1. rhombohedral Al₆AuGd₂Si₄ [R3̄m, no. 166]: DFT (r2SCAN) Gd quadrupolar asymmetry parameter η_Q 0.00